Computed values

formula & space group & method & remark & result \\
\hline
hexagonal MoTe$_2$ (0001)/As$_2$Te$_3$ (001) heterojunction, lattice match 2 & - & r2SCAN+rVV10 with HSE06 band edges & - & ΔE$_v$ (MoTe$_2$ relative to As$_2$Te$_3$) -0.345 eV; ΔE$_c$ (MoTe$_2$ relative to As$_2$Te$_3$) 0.199 eV \\
monoclinic Mg$_4$Ti$_2$SiGeN$_8$ & Pm, No. 6 & revTPSS & - & formation enthalpy -1.1 eV atom⁻¹ \\
rhombohedral Co$_3$NiSi$_4$ & R3, No. 146 & r²SCAN & - & incompressibility 238 GPa \\
rhombohedral Hf$_2$PS$_2$ & R$\bar{3}$m, No. 166 & r2SCAN+rVV10 & - & EFG tensor eigenvalue V$_{zz}$ for Hf -0.57 ×10²¹ V/m²; EFG asymmetry parameter η at the Hf site 0.00; absolute value of the nuclear quadrupole coupling constant of hafnium 46.3 MHz; max. NQR freq. (Hf) 9.93 MHz; EFG tensor eigenvalue V$_{zz}$ for P -1.21 ×10²¹ V/m²; EFG asymmetry parameter η at the P site 0.00 \\
trigonal AgPtSbO$_6$ & P$\bar{3}$1c, No. 163 & r²SCAN & - & shortest Pt–O bond length 1.98 Å; shortest Sb–O bond length 2.00 Å; shortest Ag–O bond length 2.26 Å \\
BaSr2Sb2 & P-3m1 & mTASK & - & hole conductivity effective mass (directional harmonic mean) 0.412 m0 \\
tetragonal MgMnTe$_2$ & P$\bar{4}$m2, No. 115 & r2SCAN+rVV10 and PBEsol+U & signs depend on the cell's orientation & e15 coefficient -0.11 C/m²; e31 coefficient -0.08 C/m² \\
orthorhombic Y$_2$CuTiS$_5$ & Cmc2$_1$, No. 36 & r²SCAN & - & molecular-field ordering temperature 169 K; T$_{CW}$ -160 K \\
Ni$_2$Si (101) on top of InN (10$\bar{1}$0) & - & r2SCAN+rVV10 & - & shortest nearest-neighbor distance across the interface 1.74 Å; interface dipole 0.47 eV \\
orthorhombic Ce$_4$N$_2$Se$_3$ & Pnma, No. 62 & r²SCAN & - & computed minimum direct energy gap 0.28 eV \\
triclinic CsNa₂WBr₈ & #2 & r2SCAN+U+rVV10 & - & effective mass of holes at 9° to the b-axis 1.3 m0; m*$_h$ (20° off [10$\bar{1}$]) 10 m0; m*$_h$ (21° off [101]) 31 m0 \\
tetragonal Mg$_2$SeS & P$\bar{4}$m2, No. 115 & r2SCAN+rVV10 & - & cell volume per atom 24 Å³ per atom \\